DFT results

SrBeSi (space group P6₃/mmc, No. 194)
functional: PBE
calculated density: 3.20 g cm⁻³
energy above the lowest-energy combination of other phases: 47 meV/atom
cohesive energy: 3.57 eV per atom
N(EF): 0.30 per eV per atom